r2SCAN meta-GGA run on ZrPtGa2 [Cmcm] finished: cell volume = 268.7 Å³, number of atoms in the cell = 16, volume per atom = 16.80 Å³
PET-OMat-S (machine-learned potential) run on MnCoSb4 [P2/m] finished: cell volume (6 atoms) = 124.1 Å³, volume per atom = 20.69 Å³
GGA-PBE run on FeCu2 [Fm-3m] finished: cell volume (12 atoms) = 175.3 Å³
DFT-LDA run on ScCu4P2 [P42/mnm] finished: cell volume (Z = 2) = 176.0 Å³
LAK run on Zr5C2N3 [R-3m] finished: cell volume (hexagonal axes, Z = 3) = 383.8 Å³, volume per atom = 12.79 Å³
GGA-PBE run on CoPd2Si6 [P-3m1] finished: cell volume (Z = 1) = 135.7 Å³, volume per atom = 15.08 Å³
r2SCAN meta-GGA run on YRu6P4 [P-6m2] finished: cell volume (Z = 1) = 153.2 Å³
PET-OMAD-S+D3(BJ) (machine-learned potential) run on In5As3Sb2 [I-4m2] finished: cell volume = 593.4 Å³, number of atoms in the cell = 20
r2SCAN+U run on SrFeP2O7 [P21/c] finished: cell volume = 565.8 Å³, number of formula units Z = 4
GGA-PBEsol run on Nb2Zr2CN [P4mm] finished: cell volume (6 atoms) = 88.56 Å³, volume per atom = 14.76 Å³
r2SCAN+rVV10 run on Co2Ta4Se13 [C2/m] finished: cell volume = 831.8 Å³, number of formula units Z = 2
r2SCAN+rVV10 run on Y2BiO2 [I4/mmm] finished: cell volume (Z = 2) = 199.2 Å³
rSCAN run on Y2CuAl [Fm-3m] finished: cell volume = 361.7 Å³, number of atoms in the cell = 16
HSE06 hybrid DFT run on ReRh2 [Cmcm] finished: cell volume = 163.7 Å³, number of atoms in the cell = 12
optB88-vdW run on L10 CoPd finished: cell volume (2 atoms) = 26.45 Å³, volume per atom = 13.23 Å³
r2SCAN meta-GGA run on In2Al2As3Sb [Pmm2] finished: cell volume = 216.2 Å³, number of atoms in the cell = 8
rMS-RPBEl run on Ag2CuAl3 [P3m1] finished: cell volume = 94.28 Å³, number of atoms in the cell = 6
PET-OMat-S (machine-learned potential) run on CrPt7 [Fm-3m] finished: cell volume (32 atoms) = 488.4 Å³
MACE-MPA-0 (machine-learned potential) run on GeSiS3O [P1] finished: cell volume (Z = 1) = 134.1 Å³
r2SCAN+U run on GaVF5 [C2/c] finished: cell volume = 343.6 Å³, number of formula units Z = 4
GGA-PBEsol run on zvyagintsevite (Pd3Pb) finished: cell volume (Z = 1) = 65.83 Å³
r2SCAN meta-GGA run on MgGa2GeN4 [I-42m] finished: cell volume = 185.1 Å³, number of atoms in the cell = 16, volume per atom = 11.57 Å³
GGA-PBE run on Pt2PdNiSi4 [Pm] finished: cell volume = 116.3 Å³, number of atoms in the cell = 8, volume per atom = 14.53 Å³
r2SCAN meta-GGA run on CdHgMgTe3 [Imm2] finished: cell volume = 417.9 Å³, number of atoms in the cell = 12, volume per atom = 34.82 Å³